| compound | system | functional | elastic strain energy [meV per atom] | uniaxial tensile stress (negative in compression) [GPa] |
|---|---|---|---|---|
| rhombohedral TiBaO3 | ε_[11-20] = +0.5%, uniaxial | vdW-DF3-opt2 | 0.139 | 0.745 |